* Gd₆TeO₁₂ [R-3]: DFT (PBEsol) (remark: other calculations of this phase find no net moment) magnetic moment per formula unit 42.00 μB
* zavaritskite (BiOF) [P4/nmm]: DFT (r2SCAN) net moment 0.00 μB per formula unit
* GdIr3 [R-3m]: DFT (PBEsol) total magnetic moment 6.90 μB/formula unit
* NbNi₅Te₂ [I4/mmm]: r²SCAN+rVV10 total magnetic moment 0.00 μB per formula unit
* MgMnScO₄ [C2/c]: r²SCAN+U net moment 0.00 μB per formula unit
* alpha-MnMoO4 [C2/m]: r²SCAN+U net magnetic moment 0.00 μB per formula unit
* Pu₃Br₃Cl₄ [I-43d]: r²SCAN+rVV10 total spin moment per formula unit 17.0 μB
* YZrFe₄ [F-43m]: DFT (r2SCAN) total spin moment 6.79 μB per formula unit
* PbLa2Se4 [I-42d]: r²SCAN+rVV10 magnetic moment 0.00 μB/formula unit
* TaS [P-6m2]: rev-vdW-DF2 total spin moment 0.00 μB per formula unit
* CsPbF₃ [Amm2]: r²SCAN+rVV10 total magnetic moment 0.00 μB per formula unit
* MgCoTi₂O₆ [R3]: hybrid DFT (HSE06) total magnetic moment 0.00 μB per formula unit
* Mn₃Cr₃O₈ [C2/m]: r²SCAN+U net magnetic moment 3.00 μB per formula unit
* KCoHfS₃ [P2₁/m]: DFT (r2SCAN) total spin moment 0.00 μB/formula unit
* D022 VNi₃: BEEF-vdW total spin moment per formula unit 0.00 μB
* Cs₂PbB₂O₅ [C2]: DFT (r2SCAN) magnetic moment per formula unit 0.00 μB